WMo2S2Se4 (space group Cm), +1.2% uniaxial strain along [010] | GFN1-xTB (tight binding) | lowest optical phonon frequency at Γ (imaginary shown as negative) 79.84 cm⁻¹